Computed values

We ran r2SCAN on Cm6NiSb2 [P-6] and found that its unit cell volume (9 atoms) is 256.0 Å³.
When CaLa2S3F2 [P4/nmm] is calculated with r2SCAN, the unit cell volume is 323.4 Å³ and the number of formula units Z is 2.
When TaNb5Co4Cu2 [I4/mmm] is calculated with r2SCAN, the unit cell volume is 340.2 Å³ and the number of formula units Z is 2.
We ran r2SCAN on orthorhombic Sc4AgAl3 [Pmmm] and found that its unit cell volume is 156.1 Å³ and its number of atoms in the cell is 8.
We ran PET-OMat-S+D3(BJ) (machine-learned potential) on InGa3Se4 [P3m1] and found that its unit cell volume is 204.9 Å³, its number of formula units Z is 1 and its volume per atom is 25.61 Å³.
When monoclinic HfSnSe4 [Cm] is calculated with rVV10, the unit cell volume (Z = 2) is 321.1 Å³.
When gamma-calcium orthogermanate is calculated with r2SCAN, the unit cell volume is 404.6 Å³ and the number of formula units Z is 4.
When cubic Zr4CN3 [Pm-3m] is calculated with TM, the unit cell volume (Z = 1) is 97.86 Å³ and the volume per atom is 12.23 Å³.